Calculated properties

## B2NP (space group P-4m2, #115), +2.4% biaxial strain parallel to (110)
PBEsol results
lowest Γ-point phonon frequency excluding acoustic modes (imaginary reported as negative): 249.4 cm⁻¹
direction-averaged lattice contribution to the thermal conductivity at 300 K: 62.40 W m-1 K-1
lattice contribution to the thermal conductivity normal to the c axis at 300 K: 68.24 W m-1 K-1
c-axis component of the lattice thermal conductivity tensor at 300 K: 50.72 W m-1 K-1
lattice thermal conductivity (κxx + κyy + κzz)/3 at 300 K with one isotope per element: 65.21 W m-1 K-1

## Rh3InPbS2 (space group R-3m)
r2SCAN with spin–orbit coupling results
remark: The undoped crystal's own electrons and holes change the coefficient by 10 μV/K or more up to 10²¹ per cm³ at 300 K, up to 10²¹ at 600 K and up to 10²¹ at 900 K, and the second set's often at heavier doping and lower temperature too. Those values, of which some even have their sign reversed, hang on the overlap, and on giving electrons and holes the same relaxation time. r2SCAN can close a real gap. HSE06 gives these bands no gap
σ/τ at zero doping and T = 300 K: 70 ×10¹⁸ per Ω m s
σ/τ at zero doping and T = 600 K: 74 ×10¹⁸ per Ω m s
σ/τ at zero doping and T = 900 K: 80 ×10¹⁸ per Ω m s